compound, space group, functional, unit cell volume (16 atoms) [Å³], volume per atom [Å³]
CoO4Sr2Zn, #26, r²SCAN+U, 235.7, 14.73